## MgY2CrB (P4/mmm)
r2SCAN meta-GGA results
C13: 32.32 GPa
C33: 127.7 GPa
C44: 32.43 GPa
maximum local spin moment: 2.806 μB
Poisson's ratio from the Hill-averaged bulk and shear moduli: 0.247
polycrystalline longitudinal elastic wave velocity vl: 5.443 km/s

## SrLa2Se2F4 (I4/mmm, no. 139)
DFT (PBEsol) results
C13: 61.75 GPa
C33: 124.9 GPa
C44: 44.47 GPa
Poisson's ratio from the Hill-averaged bulk and shear moduli: 0.282
polycrystalline longitudinal elastic wave velocity vl: 4.929 km/s
isotropic aggregate VS: 2.715 km/s

## infinite-layer SrCuO2
r2SCAN meta-GGA results
C13: 48.18 GPa
C33: 179.9 GPa
C44: 55.23 GPa
Poisson's ratio from the Hill-averaged bulk and shear moduli: 0.255
polycrystalline longitudinal elastic wave velocity vl: 6.187 km/s
isotropic aggregate VS: 3.547 km/s

## CrSn2 (I4/mmm, no. 139)
optB88-vdW results
C13: 74.97 GPa
C33: 121.5 GPa
C44: 69.83 GPa
Poisson's ratio from the Hill-averaged bulk and shear moduli: 0.262
polycrystalline longitudinal elastic wave velocity vl: 4.531 km/s
isotropic aggregate VS: 2.574 km/s